{"compound": "CoGaB", "space_group": "P2_1/m, monoclinic", "method": "r2SCAN", "density ρ [g/cm³]": 7.02, "energy above the convex hull of competing phases [meV/atom]": 81, "cohesion energy [eV/atom]": 4.72, "total DOS at the Fermi energy [per eV per atom]": 0.24}
{"compound": "amorphous 35HfO2–35TiO2–30ZrO2 (mol%)", "method": "r²SCAN+rVV10", "remark": "a learned potential made the glass", "density ρ [g/cm³]": 6.28}
{"compound": "ZnAlSbTe", "space_group": "R3m", "method": "PBEsol", "density ρ [g/cm³]": 4.96, "energy above the convex hull of competing phases [meV/atom]": 8}
{"compound": "La2GeBr2", "space_group": "P-3m1, trigonal", "method": "rev-vdW-DF2", "density ρ [g/cm³]": 5.121, "mean NN distance [Å]": 3.071, "a-axis lattice constant [Å]": 4.404, "cell length c [Å]": 9.851, "mean bond length between the Ge site and its 6 nearest neighbours [Å]": 3.060}
{"compound": "Co58B28W9Ta5 amorphous alloy", "method": "r2SCAN", "remark": "a learned potential made the glass", "density ρ [g/cm³]": 10.4}
{"compound": "YGaGe", "space_group": "I4_1md, tetragonal", "method": "r2SCAN", "density ρ [g/cm³]": 6.22}
{"compound": "Ge2N3H", "space_group": "P6_3/m, hexagonal", "method": "r2SCAN", "density ρ [g/cm³]": 3.57, "energy above the convex hull of competing phases [meV/atom]": 49, "cohesion energy [eV/atom]": 4.24}
{"compound": "ScIn5S4", "space_group": "P63/mmc", "method": "r²SCAN+rVV10", "density ρ [g/cm³]": 5.14, "energy above the convex hull of competing phases [meV/atom]": 117, "cohesion energy [eV/atom]": 3.77, "total DOS at the Fermi energy [per eV per atom]": 0.19}